Computed values

formula & space group & method & result \\
\hline
tetragonal In$_3$Ti$_4$Zr & P4/mmm, No. 123 & DFT (r2SCAN) & volume of the unit cell 157.1 Å³; number of formula units Z 1; volume per atom 19.64 Å³ \\
cubic BiCu$_7$O$_{12}$ & Im-3, No. 204 & r²SCAN+U & volume of the unit cell (Z = 2) 386.4 Å³; volume per atom 9.660 Å³ \\
IrNiGe2 & P21/m & DFT (PBEsol) & volume of the unit cell 115.9 Å³; number of formula units Z 2 \\
orthorhombic Ag$_2$BaS$_4$Si & I222, No. 23 & SevenNet-0 (machine-learned potential) & volume of the unit cell 382.2 Å³; number of formula units Z 2 \\